Simulation summary

With r²SCAN+rVV10, we obtain for Cu3NbSe4(100) on top of Si(100) a shortest interfacial contact distance of 2.42 Å. Calculations on cubic Nb6PdGa in No. 200 with r2SCAN yield a shear elastic modulus of 72 GPa and a Young's modulus of 191 GPa.